[HSE06] AuS2Y (R-3m, No. 166), point defect v(Au): (0/-1) defect level above the top of the valence band = 0.08 eV, (0/-1) defect level below the bottom of the conduction band = 2.67 eV
[r2SCAN+U] CoO8S2Sr (R-3, No. 148): compression modulus = 68 GPa
[HSE06] MgO (Fm-3m), Ti on Mg's site next to a vacancy of O: spin magnetic moment in the +3 charge state = 1 μ_B, spin magnetic moment in the +1 charge state = 1 μ_B, spin magnetic moment in the 0 charge state = 2 μ_B, spin magnetic moment in the -1 charge state = 3 μ_B
[r2SCAN+rVV10] CaY4Sb5 (Immm): unscreened plasma frequency = 2.58 eV, root mean square (RMS) electron velocity on the Fermi surface = 5.48 ×10⁵ m/s, ρ0 × λ = 42.6 ×10⁻¹⁶ Ω m², smallest intraband plasma frequency = 2.06 eV, largest principal plasma frequency = 2.83 eV, resistivity–mean free path product along the best axis = 36.4 ×10⁻¹⁶ Ω m²